First-principles data

1. Sn2Cu (C2/c): PET-OMAD-S (machine-learned potential) (remark: doubtful) cell volume 258.8 Å³, number of formula units Z 4, volume per atom 21.57 Å³